DFT results

r2SCAN gives orthorhombic-I titanium dioxide a cell volume (Z = 8) of 221.8 Å³.

PBE+D3(BJ) gives ScTaAs2Cl2 in P2/m, no. 10 a cell volume (Z = 1) of 122.6 Å³.

r2SCAN predicts that La2AsSe in P4/mmm, no. 123 has a cell volume of 116.3 Å³ and a number of atoms in the cell of 4.

PET-OMAD-S (machine-learned potential) predicts that InSbSe2 in R-3m, no. 166 has a cell volume (hexagonal axes, Z = 3) of 314.7 Å³ and a volume per atom of 26.22 Å³.

PBEsol gives CdHg3Te4 in Pmm2 a cell volume of 275.3 Å³ and a number of formula units Z of 1.

r2SCAN predicts that LaHgHfAs3 in P2_1/m, no. 11 has a cell volume (12 atoms) of 282.4 Å³.

PBEsol predicts that Cu2HgSnSSe3 in Cm, no. 8 has a cell volume (Z = 2) of 373.4 Å³.

r2SCAN predicts that Rb6ZrF12 in R-3, no. 148 has a cell volume (hexagonal axes, 57 atoms) of 1268 Å³.